Simulation summary

Task: estimate the r2SCAN meta-GGA result for the (0001) surface of LiLa2Mg3 [R-3m].
Answer: surface energy 0.84 J/m²

Q: What does r2SCAN meta-GGA give for HfCuSiAs [P4/nmm, No. 129]?
A: The thermal expansion at 300 K (a) is 10.3 ppm/K, the thermal expansion at 300 K (b) is 10.3 ppm/K and the thermal expansion at 300 K (c) is 12.0 ppm/K.